DFT results

Q: What does DFT (r2SCAN) give for monoclinic Y<sub>4</sub>Ag<sub>2</sub>In<sub>5</sub> (space group P2/m)?
A: The computed band gap is 0.00 eV.

Q: What does DFT (PBEsol) give for monoclinic Y<sub>5</sub>Sc<sub>3</sub>As<sub>4</sub>P<sub>4</sub> (space group C2/m)?
A: The computed band gap is 0.00 eV.